| compound | space group | method | result |
|---|---|---|---|
| Al7P2As2Sb3 | R3m | MACE-MPA-0 (machine-learned potential) | volume of the unit cell (hexagonal axes) 1049 Å³; number of formula units Z 3; volume per atom 24.98 Å³ |
| PbMo2O5(SeO3)2 | P-1 | HSE06 | volume of the conventional unit cell 517.1 Å³; number of formula units Z 2 |
| Al8N2P4SbAs | Fmm2 | PET-OMat-S (machine-learned potential) | cell volume 1206 Å³; number of atoms in the cell 64; volume per atom 18.84 Å³ |
| Co2NiSi6 | P-3m1 | PBEsol | conventional cell volume 113.3 Å³; number of atoms in the cell 9 |